DFT results

At the r²SCAN level, Na2Cd3(P2O7)2 [P-1] shows an electron DOS effective mass of 0.47 m_0, an effective density of states in the conduction band at 300 K of 8.1e+18 per cm³, an energy separation to the next conduction band of 2.10 eV, a hole effective mass m_p* of 7.6 m_0, a hole DOS mass m_dh of 7.7 m_0 and a hole effective density of states (Nv) at 300 K of 5.4e+20 per cm³.

At the r²SCAN+rVV10 with HSE06 band edges level, the Ru(0001)–HfO2(001) (baddeleyite type) interface shows a barrier height Φ_Bn of 1.95 eV.

At the r²SCAN level, scandium trialuminide (ScAl3) [P6_3/mmc] shows an incompressibility of 92 GPa. When ScAl3 (L1_2, Pm-3m) is measured, the bulk modulus is 99 GPa (298 K).

At the r²SCAN+rVV10 with HSE06 band edges level, interstitial Zr in 1T-ZrS2 [P-3m1] shows a (4+/3+) defect level above the top of the valence band of 1.16 eV and a (4+/3+) defect level below the bottom of the conduction band of 0.52 eV.